Computed values

BaBi2O4 (C2/m) by r²SCAN -> smallest cell that fits 4H-SiC(0001) within 2% 238 Å², strain at the best simple match to 4H-SiC(0001) 20.6 %
RbTlPuCl₆ (Cc) by r2SCAN+U -> volume 30.9 Å³/atom
dolerophanite (Cu₂SO₅), Bi-on-Cu substitution (4-fold site), 25% Bi-doped by AK13 -> net spin moment of the cell 2 μB, largest spin moment on one atom 0.600 μB
Ti₄C₃S (P6₃/mmc) by r²SCAN (remark: metallic, and in good metals electrons carry most of the heat) -> bulk over shear modulus 1.32, longitudinal sound speed 9.61 km/s, transverse sound speed 5.90 km/s, mean sound speed 6.52 km/s, Debye temperature 865 K, minimum lattice thermal conductivity 2.4 W/(m K)
Ir2Cu3 (R-3m) by r²SCAN -> colour CIELAB (L*) 87, colour CIELAB (a*) 1, colour CIELAB (b*) 3, colour CIELAB (C*) 3
In₂Ge (I4̄m2) by r²SCAN -> density 6.62 g/cm³, cohesive energy 2.86 eV/atom, states at Fermi level 0.34 per eV per atom
CeNiIn (P-62m) by r²SCAN -> density 8.23 g/cm³, energy above competing phases -4 meV/atom, cohesive energy 4.16 eV/atom, states at Fermi level 1.23 per eV per atom
KIrS₂ (R3m), ε_[0001] = +1.5%, uniaxial by evGW@r2SCAN -> calculated band gap 2.30 eV
Au(001)/CaO(110) (rock salt type) interface by r2SCAN+rVV10 (remark: this method failed a lab check: a work of adhesion's change between two substrates) -> work of separation 1.45 J/m², work of adhesion (at most twice the metal's surface energy) 1.45 J/m², contact angle 88 degrees
K₃CuTe₂ (R3̄c) by HSE -> calculated least direct gap 3.17 eV, calculated band gap with spin-orbit coupling 2.78 eV
BaNi₂Ge₂ (I4/mmm), (101) face, outermost layer a half-occupied layer of Ba, subsurface Ni by r²SCAN -> outer atoms move out from slab middle (Ba) -0.21 Å
Sr₂RuAlO₆ (Fm3̄m), biaxially strained by +1.5% in the (001) plane, cell otherwise fixed by MS1 (remark: not the ground state; doubtful: the cell isn't fully relaxed) -> largest spin moment on one atom 1.941 μB, energy relative to the unstrained cell 6.310 meV/atom, mean in-plane stress, positive in tension 5.928 GPa
Ti₃Al₂Bi (P4/nmm) by r²SCAN (remark: the magnetic order is undecided) -> magnetic moment 0.00 μB/atom
alpha-LiAlH₄ by r²SCAN -> energy above hull 28 meV/atom, cohesive energy 2.62 eV/atom, density 0.94 g/cm³ [measured: cohesive energy = 1472.7 kJ/mol, or 2.5439 eV per atom (standard enthalpy of atomisation at 298 K), density = 0.917 g/cm³ (monoclinic)]
MgGa₂SiAs₄ (I4̄2m) by r²SCAN -> refractive indices for light polarised (across c) 3.195, refractive indices for light polarised (along c) 3.248
InGa5As4 (R3m), holes by HSE06+SOC -> Seebeck coefficient at 600 K (doping 1e+20 per cm³) 0 μV/K, Seebeck coefficient at 600 K (doping 1e+21 per cm³) 3 μV/K